Calculated properties

| formula | space group | functional | result |
|---|---|---|---|
| Zr3Ta2Ge3 | P63/mcm, #193 | r²SCAN | unit cell volume 295.7 Å³; number of formula units Z 2; volume per atom 18.48 Å³ |
| Ni3Ag2CuSn2 | Pm, #6 | GGA-PBEsol | unit-cell volume 116.1 Å³; number of atoms in the cell 8 |
| HfTi3Zn4 | I4/mmm, #139 | GGA-PBEsol | cell volume V 248.3 Å³; number of formula units Z 2 |
| TiV3N4 | Cmmm, #65 | r²SCAN | unit cell volume 146.2 Å³; number of formula units Z 2; volume per atom 9.140 Å³ |
| SiGe | C2/c, #15 | PET-OMat-S (machine-learned potential) | cell volume 351.0 Å³; number of formula units Z 8; volume per atom 21.94 Å³ |
| SnVF5 | Ima2, #46 | r2SCAN+U | unit-cell volume (28 atoms) 586.0 Å³ |
| BaRhSi | Pnma, #62 | optB86b-vdW | unit cell volume (12 atoms) 307.4 Å³ |
| Ag2In8Ga3 | Cmmm, #65 | r²SCAN | volume of the unit cell (26 atoms) 624.5 Å³ |
| TiCuAl3 | P3m1, #156 | EAM (force field) | unit cell volume (5 atoms) 87.90 Å³ |
| Cu2Ga5O2N | R3m, #160 | r²SCAN | cell volume (hexagonal axes) 385.2 Å³; number of formula units Z 3 |
| CuGa2SnN4 | P-6m2 | GGA-PBEsol | cell volume V 96.47 Å³; number of atoms in the cell 8 |
| 2H-copper aluminum oxide | - | PET-OMAD-S (machine-learned potential) | conventional cell volume (Z = 2) 79.37 Å³; volume per atom 9.921 Å³ |
| MgAlON | Pca21 | HSE | volume of the conventional unit cell (Z = 4) 177.4 Å³ |
| Li2YSbS4 | Imma, #74 | r²SCAN | cell volume V (Z = 4) 659.2 Å³ |
| Hf2TaMoC4 | I4/mmm, #139 | PET-OMat-S (machine-learned potential) | volume of the conventional unit cell (16 atoms) 185.4 Å³ |
| Pb8S2Te5Se | P2/m, #10 | PET-OMAD-S (machine-learned potential) | cell volume (16 atoms) 492.2 Å³; volume per atom 30.76 Å³ |
| MgRhAu | P4/nmm | r²SCAN | unit cell volume 96.24 Å³; number of formula units Z 2 |
| AuPd3In | Cm, #8 | GGA-PBEsol | unit-cell volume 162.1 Å³; number of atoms in the cell 10; volume per atom 16.21 Å³ |
| AgAu2Sn | F-43m, #216 | SCAN | cell volume (Z = 4) 299.0 Å³ |
| TlCrAsO6 | C2 | r2SCAN+U | volume of the unit cell (Z = 2) 200.5 Å³ |
| AlIn3AsSb3 | Pmm2 | HSE | conventional cell volume (8 atoms) 253.4 Å³ |
| CsCl-type LaAg | Pm-3m | vdW-DF-cx | cell volume V 53.02 Å³; number of formula units Z 1; volume per atom 26.51 Å³ |
| Ba3BeN2S | P4/mmm, #123 | HSE | unit cell volume 169.6 Å³; number of atoms in the cell 7 |
| CaZrP2O8 | C2/m, #12 | HSE | conventional cell volume (24 atoms) 319.9 Å³ |